DFT results

DFT (r2SCAN) gives Ba2Au4Ga3Sn in P-4m2 a spectral width of the hyperbolic regime of 0.00 eV and an interband ε2 averaged over 800–2500 nm of 36.
hybrid DFT (HSE06) predicts that Hg3Zn2Se5 in Cm has a heat of formation of -0.52 eV per atom.
DFT (r2SCAN) predicts that Sc4Co3In in P4/mmm has a magnetic moment on the indium atom of 0.04 μB.
DFT (r2SCAN) gives Ti3Pd4Al2 in C2/m an electronic DOS at the Fermi energy of 0.54 per eV per atom.
r2SCAN + spin-orbit coupling gives ScFe2BP in I4mm a spin magnetization of 0.92 T.
r2SCAN+rVV10 gives amorphous In55Ga17Zn17Si11 oxide (remark: a learned potential made the glass) a ρ of 5.99 g/cm³.
r2SCAN+rVV10 gives I4/mcm Fe2B(101)/P2_1/c Ba3P14(010) a shortest film–substrate distance of 1.98 Å and a potential step due to the interface dipole of -0.03 eV.
DFT (r2SCAN) predicts that hcp aluminum in P6_3/mmc has a color coordinate L* of 98, a CIELAB a* of 0.00, a color parameter b* of 0.00 and a colour coordinate C* (CIELAB) of 0.00.
DFT (r2SCAN) gives InGeF7 in P-1 a net magnetization of 0.00 μ_B/atom.
r2SCAN+rVV10 predicts that KZrS2F in Pnma has an atomic volume of 23.8 Å³ per atom.
EAM (force field) gives CoPd5 in C2/m a frequency of the lowest Γ-point optical mode (negative values denote imaginary frequencies) of 89.61 cm⁻¹.
r2SCAN+rVV10 gives ZrHSeI in R3m an elastic constant C11 of 144 GPa, an elastic constant C12 of 39.2 GPa, an elastic constant C13 of 8.7 GPa, an elastic constant C33 of 46.3 GPa, an elastic constant C44 of 10.6 GPa and an elastic constant C14 of 1.8 GPa.
r2SCAN shifted to the HSE06 gap gives pyrochlore lutetium pyrogermanate in Fd-3m a photon energy at which the direct absorption coefficient reaches 10 μm⁻¹ of 6.60 eV, an absorption coefficient at 589 nm from direct transitions of 0.00 per μm and an ideal PCE at 0.5 μm absorber thickness (direct transitions only) of 0.0 %.
r2SCAN+rVV10 gives Fm-3m Na2S(110)/Pn-3m SiC2N4(110), fit 2 an ideal work of separation of 0.819 J m⁻², a shortest film–substrate distance of 2.11 Å and a potential step due to the interface dipole of -0.857 eV.
DFT (r2SCAN) predicts that LaNi8P2 in C2/m has a heat of formation of -0.50 eV per atom.
r2SCAN+U predicts that nickel(II) oxalate (NiC2O4) in P2_1/c has a Ni root mean square displacement (1D RMSD) at 0 K of 0.042 Å, a C root mean square displacement (1D RMSD) at 0 K of 0.051 Å and an O root mean square displacement (1D RMSD) at 0 K of 0.057 Å.
r2SCAN+rVV10 predicts that P6/mmm ScB2(0001)/Pmc2_1 ScAlN2(010) [wurtzite (10-10)] (remark: this method failed a lab check: work of separation) has an ideal work of separation of 3.07 J m⁻².
r2SCAN+U predicts that Tl2UI2Br4 in C2/m has a hole effective mass at 13° from the normal to the bc plane of 2.4 m_0, an effective mass of holes at 13° to the c-axis of 5.5 m_0 and a mh* (∥ b) of 6.3 m_0.
r2SCAN+rVV10 gives Au3Ga2Te4 in C2/c an electric field gradient Vzz at Ga of 4.23 ×10²¹ V/m², an asymmetry parameter η of the Ga EFG tensor of 0.99, an unsigned quadrupole coupling constant (QCC) of Ga of 17.5 MHz and a highest-frequency Ga NQR line of 10.1 MHz.
hybrid DFT (HSE06) gives LiIrBiAsO6 in R3 a heat of formation of -1.23 eV per atom.
DFT (r2SCAN) predicts that Sr2Zn3As2O2 in I4/mmm (remark: without LO-TO splitting) has a highest-frequency Γ mode without LO–TO splitting of 480 cm⁻¹.
DFT (r2SCAN) predicts that CoNi12Rh3 in P4/mmm has a cobalt 3d density of states at the Fermi energy per eV per cobalt atom of 0.89, a nickel 3d density of states at the Fermi energy per eV per nickel atom of 0.98 and a rhodium 4d density of states at the Fermi energy per eV per rhodium atom of 0.93.
r2SCAN+rVV10 gives RbPdAsS4 in I4/mcm an As 4p orbital occupancy per atom of 2.7, a S 3p orbital occupancy per atom of 4.6 and a barycentre of the filled part of the S 3p band referenced to the valence band edge Ev of -2.60 eV.
r2SCAN+D3(BJ) predicts that Ge2STeSe2 in Cm (on the lattice of Si2STeSe2) has a frequency of the lowest Γ-point optical mode (negative values denote imaginary frequencies) of 55.31 cm⁻¹.